Calculations on PbAuSeF (P4/nmm) with GGA-PBEsol yield a unit-cell volume (8 atoms) of 155.4 Å³. With r2SCAN+rVV10, we obtain for GaIrFeTi (F-43m) a unit-cell volume (Z = 4) of 209.5 Å³. With SCAN, we obtain for PtCuY2 (Fm-3m) a volume of the conventional unit cell of 328.7 Å³, a number of formula units Z of 4 and a volume per atom of 20.54 Å³. Calculations on Ca3ZrSn2O9 (Cmmm) with GGA-PBEsol yield a unit cell volume of 399.9 Å³ and a number of formula units Z of 2. With r²SCAN, we obtain for Sr3NaSiS3 (I-43m) a unit cell volume of 1724 Å³, a number of atoms in the cell of 64 and a volume per atom of 26.94 Å³. Calculations on YO2 (I4_1/amd) with GGA-PBEsol yield a volume of the unit cell of 205.6 Å³, a number of atoms in the cell of 12 and a volume per atom of 17.13 Å³. With TM, we obtain for vacancy-ordered double perovskite Cs2ZrBr6 (Fm-3m) a volume of the unit cell of 1245 Å³ and a number of atoms in the cell of 36. With r²SCAN, we obtain for Y5CdAs4 (I4/m) a unit cell volume of 507.6 Å³ and a number of formula units Z of 2.